Computed values

1. Hf2SiGeO8 (space group Immm): PBEsol unit cell volume 252.0 Å³, number of formula units Z 2
2. Cr5Ni (space group Cmmm): MEAM (force field) unit cell volume 140.9 Å³, number of atoms in the cell 12
3. LaOs2In2B (space group P4/mmm): PBEsol unit cell volume (Z = 1) 110.4 Å³
4. AgCuF5 (space group P-1): r²SCAN+U unit cell volume 94.99 Å³, number of atoms in the cell 7, volume per atom 13.57 Å³
5. V6CrMo4In (space group Imm2): PBEsol unit cell volume 337.5 Å³, number of formula units Z 2
6. ScCuSi (space group P6_3/mmc): r2SCAN unit cell volume (Z = 2) 95.22 Å³
7. La3Ga (space group Pm-3m): PBE unit cell volume 121.0 Å³, number of formula units Z 1, volume per atom 30.24 Å³
8. BaSrHfSnO6 (space group F-43m): LDA unit cell volume (Z = 4) 543.2 Å³
9. V5Al3 (space group I4/mmm): r2SCAN unit cell volume (16 atoms) 222.5 Å³
10. KAuO2 (potassium aurate(III)) (space group Pmmm): r2SCAN unit cell volume 63.92 Å³, number of formula units Z 1
11. ordered PbHf0.5Ti0.5O3 (space group Pmm2): PBEsol unit cell volume 133.1 Å³, number of atoms in the cell 10
12. Tc3GeAs6 (space group R-3m): r²SCAN+rVV10 unit cell volume (hexagonal axes, 60 atoms) 989.4 Å³